## Sn(110)/TaP(001) interface, lattice match 4
r²SCAN+rVV10 results
shortest distance across: 2.92 Å
contact potential: -0.319 eV

## Ta(110)/Ga₇Te₁₀(011̄2) interface
r²SCAN+rVV10 results
shortest distance across: 2.61 Å
interface dipole: -0.19 eV

## Na(100)/GaP(110) interface
r²SCAN+rVV10 results
shortest distance across: 2.66 Å
interface dipole: -2.36 eV

## PrMg(100)/Al₅C₃N(0001) interface
r²SCAN+rVV10 results
shortest distance across: 2.85 Å
interface dipole: -0.19 eV